- Hf$_3$SiO$_8$ (space group I$\bar{4}$2m), native Si interstitial: r2SCAN with HSE06 band edges ε(−/2−) − E$_v$ 4.60 eV, E$_c$ − ε(−/2−) 1.71 eV, ε(2−/3−) − E$_v$ 6.08 eV, E$_c$ − ε(2−/3−) 0.23 eV
- monoclinic hafnia, vacancy-H pair ($\mathrm{V_{Hf}}$–$\mathrm{H_{i}}$): hybrid DFT (HSE06) (remark: the host may rearrange around v_Hf–H_i(+1); the host may rearrange around v_Hf–H_i(0)) ε(+/0) − E$_v$ 1.13 eV, E$_c$ − ε(+/0) 4.56 eV
- YOF (space group Pnma), interstitial F: hybrid DFT (HSE06) (remark: further charges may be stable) ε(0/−) − E$_v$ 0.68 eV, E$_c$ − ε(0/−) 5.97 eV
- TiBa$_4$N$_4$ (space group P$\bar{1}$), native Ba interstitial: hybrid DFT (HSE06) (remark: further charges may be stable) ε(2+/+) − E$_v$ 0.97 eV, E$_c$ − ε(2+/+) 0.70 eV